Simulation summary

r2SCAN+rVV10 run on Ag3TaTe4 in P-43m, #215 finished: theoretical energy band gap = 1.4 eV
r2SCAN+SOC run on CaCs4F12Mg3 in R-3m, #166, holes in the valence band (remark: The holes are so heavy that they may hop rather than move in bands, which the calculation assumes) finished: maximum PF/τ at room temperature = 5.7 ×10¹⁰ W/(m K² s), maximum PF/τ at 600 K = 6.1 ×10¹⁰ W/(m K² s), maximum PF/τ at 900 K = 6.0 ×10¹⁰ W/(m K² s)
HSE06 run on O9Sr3W2 in C2/c, #15, C dopant on an O site (C(O)), on the 8f position with (x, y, z) = (0.24, 0.43, 0.26) finished: (4+/2+) charge transition level above the VBM = 2.74 eV, (4+/2+) charge transition level below the CBM = 1.56 eV, (2+/+) charge transition level above the VBM = 2.85 eV, (2+/+) charge transition level below the CBM = 1.45 eV
r2SCAN shifted to the HSE06 gap run on Li2P2S6 in C2/m finished: refractive index at 589 nm for light polarized along b = 2.18, refractive index at 589 nm for light polarized nearly perpendicular to the ab plane = 2.35, refractive index n at 10° from [100] (λ = 589 nm) = 2.45